DFT results

* Tb3Sb2Te (C2/c): r2SCAN+rVV10 conventional cell volume (Z = 4) 704.9 Å³
* Ba2Sn (P63/mmc): DFT-r2SCAN conventional cell volume (6 atoms) 251.6 Å³, volume per atom 41.93 Å³
* rhombohedral hafnium cobalt nickel silicide (HfCoNiSi3) (No. 160): DFT-r2SCAN conventional cell volume (hexagonal axes, Z = 3) 259.7 Å³
* tetragonal K2Na2OICl (No. 107): DFT-r2SCAN conventional cell volume 399.5 Å³, number of atoms in the cell 14
* γ-Cu3Sn: BEEF-vdW conventional cell volume (16 atoms) 240.9 Å³, volume per atom 15.06 Å³
* YInTe3 (R3m): r2SCAN+rVV10 conventional cell volume (hexagonal axes) 494.9 Å³, number of atoms in the cell 15
* GdAlO3 (P3m1): SevenNet-0+D3(BJ) (machine-learned potential) conventional cell volume (5 atoms) 59.37 Å³
* Cu3Pt (Fm-3m): DFT-PBEsol conventional cell volume (Z = 4) 199.4 Å³
* NbRuCoIr (F-43m): PET-OMat-S (machine-learned potential) conventional cell volume (16 atoms) 232.7 Å³
* tetragonal iron tin sulfide (Fe2SnS4) (No. 79): DFT-r2SCAN conventional cell volume 317.8 Å³, number of atoms in the cell 14
* monoclinic tantalum niobium phosphide (TaNb3P4) (No. 8): SevenNet-l3i5 (machine-learned potential) conventional cell volume 257.5 Å³, number of formula units Z 2, volume per atom 16.09 Å³
* orthorhombic niobium oxide (Nb2O5) (No. 59): DFT (LDA) conventional cell volume (Z = 2) 190.0 Å³
* monoclinic indium gallium arsenide (InGaAs2) (No. 8): DFT-PBE conventional cell volume 425.5 Å³, number of formula units Z 4, volume per atom 26.60 Å³
* orthorhombic Hf-Nb-In compound Hf2NbIn (No. 63): r2SCAN+rVV10 conventional cell volume 326.2 Å³, number of formula units Z 4, volume per atom 20.39 Å³
* monoclinic ordered In0.25Al0.625Ga0.125P0.75Sb0.25 (No. 6): DFT-r2SCAN conventional cell volume 380.5 Å³, number of atoms in the cell 16, volume per atom 23.78 Å³
* BiHfSbO6 (P312): DFT-HSE06 conventional cell volume 124.4 Å³, number of formula units Z 1
* tetragonal Sc-Nb-Co compound Sc3NbCo4 (No. 123): DFT-PBEsol conventional cell volume 116.2 Å³, number of atoms in the cell 8
* TaRuCoTi (P4mm): PET-OMat-S (machine-learned potential) conventional cell volume (Z = 1) 58.61 Å³
* monoclinic ordered Mg0.5Hg0.5S (No. 8): PET-MAD-S 1.6 (machine-learned potential) conventional cell volume 389.3 Å³, number of atoms in the cell 16, volume per atom 24.33 Å³
* hexagonal Ta-Cr-Fe compound Ta2Cr3Fe (No. 194): DFT-r2SCAN conventional cell volume 163.1 Å³, number of formula units Z 2, volume per atom 13.59 Å³
* orthorhombic ZrMoBC (No. 63): DFT-r2SCAN conventional cell volume 187.5 Å³, number of atoms in the cell 16
* orthorhombic lithium barium copper selenide (Li3BaCuSe3) (No. 67): r2SCAN+rVV10 conventional cell volume 646.1 Å³, number of atoms in the cell 32, volume per atom 20.19 Å³
* rhombohedral AlGa4NP4 (No. 160): rMS-RPBEl conventional cell volume (hexagonal axes) 556.3 Å³, number of atoms in the cell 30, volume per atom 18.54 Å³
* monoclinic Ba2V4Te3O18 (No. 15): BEEF-vdW (remark: it relaxed far from the starting structure) conventional cell volume (Z = 4) 1793 Å³